Calculated properties

With PBEsol, we obtain for NiRu (#123) a unit cell volume (Z = 1) of 23.83 Å³ and a volume per atom of 11.92 Å³.

Calculations on iron cyanamide (#166) with r2SCAN+rVV10 yield a cell volume V (hexagonal axes, 12 atoms) of 121.2 Å³.

Calculations on barium selenite (#221) with r2SCAN+rVV10 yield a volume of the unit cell of 67.80 Å³ and a number of atoms in the cell of 5.

Calculations on FrK2H3 (#164) with PET-MAD-S 1.6 (machine-learned potential) yield a volume of the conventional unit cell of 160.4 Å³ and a number of atoms in the cell of 6.